* alpha-CrO(OH) (R3m): spin-polarised G0W0 from r²SCAN lowest empty d level relative to the conduction band minimum (G0W0 on top of r²SCAN) 0.00 eV